formula & symmetry & system & functional & remark & result \\
\hline
B$_{16}$Co$_{5}$ & Pmma & - & DFT-r2SCAN & metallic, and in good metals electrons carry most of the heat & B/G 1.47; longitudinal sound velocity 10.1 km s⁻¹; transverse wave speed c$_{T}$ 6.01 km s⁻¹; average acoustic velocity 6.65 km s⁻¹; Debye characteristic temperature 1028 K; minimum lattice thermal conductivity 3.3 W/m·K \\
B$_{2}$Ir$_{5}$Mg$_{2}$Ni & P4/mbm & - & DFT-r2SCAN & - & first-neighbor distance r(Ir–B) 2.15 Å; first-neighbor distance r(Ni–Ir) 2.55 Å; first-neighbor distance r(Mg–B) 2.59 Å \\
Na-ordered gamma-Co$_{2}$NaO$_{4}$ & - & - & r²SCAN+U & - & conduction-band density-of-states effective mass 2.8 m_e; effective density of states at the conduction band edge at room temperature 1.2e+20 cm⁻³; gap to the next-higher conduction band in the same spin channel 0.00 eV; effective mass (holes) 2.9 m_e; m$_{dh}$* 2.9 m_e; VB effective density of states at room temperature 1.2e+20 cm⁻³ \\
MgAg6Al & P-6m2 & - & DFT-r2SCAN & - & a-axis length 5.760 Å; lattice parameter c 4.727 Å; density ρ 8.540 g/cm³; average nearest-neighbor distance ⟨d$_{NN}$⟩ 2.865 Å \\
Lu$_{2}$O$_{6}$S & C2/c & - & DFT-r2SCAN & - & formation energy relative to the convex hull 0.0 meV per atom; E$_{coh}$ per atom 6.07 eV atom⁻¹; density ρ 7.87 g/cm³ \\
Hf$_{4}$N$_{8}$SnZr & Amm2 & +2.4% [010] uniaxial strain, lateral dimensions fixed & DFT-HSE06 & - & calculated smallest valence-to-conduction band gap at the same k-point 1.476 eV \\
CO$_{2}$ & P4$_{2}$/mnm & at p = 2 GPa & HSE06+D3 & - & electron effective mass 0.72 m_e \\
AlSb$_{2}$Ti$_{6}$ & P$\bar{6}$2m & - & DFT-r2SCAN & - & N(E$_{F}$) including spin-orbit coupling 0.35 per eV per atom \\
B$_{5}$Mo$_{3}$Nb & I4$_{1}$/amd & - & DFT-r2SCAN & - & density ρ 8.08 g/cm³; energy above the lowest-energy combination of other phases 15 meV per atom; E$_{coh}$ per atom 6.62 eV atom⁻¹; electronic DOS g(E$_{F}$) 0.35 per eV per atom \\
Au$_{2}$PPd$_{8}$ & Immm & - & DFT-r2SCAN & - & first-neighbor distance r(Pd–P) 2.23 Å; minimum Pd–Pd interatomic distance 2.77 Å; first-neighbor distance r(Pd–Au) 2.78 Å \\
AlFe$_{5}$ & Cmmm & - & DFT-r2SCAN & - & formation enthalpy -0.1 eV atom⁻¹ \\
NiPt$_{2}$ & Cmcm & - & DFT-r2SCAN & - & average interband dielectric loss factor ε″ over the 800–2500 nm band 74 \\